FeNiF₄ [Cmmm]; HSEsol; net moment: 2.00 μB per formula unit
Li₂AgP [C2/c]; r²SCAN+rVV10; net moment: 0.00 μB per formula unit
KCoV₂O₇ [P2/c]; DFT-r2SCAN; net moment: 0.00 μB per formula unit
RuIr₂Zn₉ [P6₃/mmc]; DFT-r2SCAN; net moment: 0.00 μB per formula unit
Sr₃InO [P6₃/mmc]; r²SCAN+rVV10; net moment: 0.82 μB per formula unit
Mg2AlSbN4 [Pmn21]; DFT-HSE06; net moment: 0.00 μB per formula unit
Nb₃Be₂ [P4/mbm]; DFT-r2SCAN; net moment: 0.00 μB per formula unit
LiFeF4 [Pbcn]; DFT-HSE06; net moment: 0.00 μB per formula unit
Ba₂FeScO₆ [Fm3̄m]; r²SCAN+U; net moment: 0.00 μB per formula unit
RuCo₄Si₅ [Cmmm]; DFT-r2SCAN (remark: another spin order may be lower); net moment: 3.47 μB per formula unit
SnV₂O₇ [Pa3̄]; DFT-HSE06; net moment: 0.00 μB per formula unit
Ti₃AlH [Pm3̄m]; DFT-r2SCAN; net moment: 0.00 μB per formula unit
LiGdPb₃Bi₃ [R3̄m]; DFT-r2SCAN; net moment: 0.00 μB per formula unit
CuAl₂O₄ [Fd3̄m]; WC (remark: doubtful: a missing or small moment may come from starting with too little spin, or none); net moment: 0.00 μB per formula unit
Cs₂Mo₃Te₃ [P6̄m2]; r²SCAN+rVV10; net moment: 0.00 μB per formula unit
Sr₂MnNbO₆ [Fm3̄m]; WC (remark: another spin order may be lower); net moment: 3.69 μB per formula unit
Ta₂FeB₂ [Cmmm]; DFT-r2SCAN; net moment: 0.00 μB per formula unit
NpBr₃ [P6₃/m]; HISS (remark: other calculations of this phase find no net moment); net moment: 4.0 μB per formula unit
Ni₂MoO₅ [P1̄]; r²SCAN+U; net moment: 0.00 μB per formula unit
Co₃Fe [P4/mmm]; DFT-r2SCAN (remark: not the ground state); net moment: 4.93 μB per formula unit
delafossite LuAgO₂; DFT-HSE06; net moment: 0.00 μB per formula unit
skutterudite LaOs₄Sb₁₂; LAK; net moment: 0.00 μB per formula unit
NiB4O7 [F-43m]; r²SCAN+U; net moment: 0.00 μB per formula unit
Sr₅Ca₃Si₄ [Pm]; DFT-r2SCAN; net moment: 0.00 μB per formula unit